Simulation summary

Q: What does r²SCAN give for Lu2MgS4 (Fd-3m) (at 600 K)?
A: The phonon frequency below which 50% of the heat is carried for a grain size of 100 nm is 49 cm⁻¹ and the phonon frequency below which 90% of the heat is carried for a grain size of 100 nm is 96 cm⁻¹.

Task: estimate the r2SCAN+U+rVV10 result for Co3O4 (cobalt(II,III) oxide) (C2/m).
Answer: magnetic moment per atom 0.00 μB/atom

Task: estimate the r2SCAN+rVV10 result for InI3 (indium(III) iodide) (C2/c).
Answer: ΔE_hull 54 meV/atom, cohesive energy per atom 2.31 eV/atom, D_calc 4.53 g/cm^3 and formation energy with SOC -0.551 eV/atom
In experiments on InI3 (P21/c), the cohesive energy is 2.06 eV per atom (heats of formation), the density is 4.68 g/cm³ and the formation enthalpy is -238 kJ/mol (298 K).

Q: What does HSE give for a pair made of Mg on the In site and Al on the In site (MgIn–AlIn) in cubic indium oxide?
A: The E_bind (> 0 is attractive) for Al(In)^{0} + Mg(In)^{0} -> (Al(In)–Mg(In))^{0} is 0.14 eV and the E_bind (> 0 is attractive) for Al(In)^{0} + Mg(In)^{-} -> (Al(In)–Mg(In))^{-} is -0.05 eV.